{"formula": "Ag1 Au3 La4", "sg": "Pmm2, no. 25", "xc": "r²SCAN", "electronic density of states at the Fermi level N(E_F) [per eV per atom]": 0.64}
{"formula": "Ga4 Ir1 Ni2 Sr1", "sg": "R-3m, no. 166", "xc": "r²SCAN", "Sr 4d PDOS at E_F (states/eV/Sr atom)": 0.29, "Ni 3d PDOS at E_F (states/eV/Ni atom)": 0.60, "Ir 5d PDOS at E_F (states/eV/Ir atom)": 0.51, "Ga 4s PDOS at E_F (states/eV/Ga atom)": 0.066, "Ga 4p PDOS at E_F (states/eV/Ga atom)": 0.26}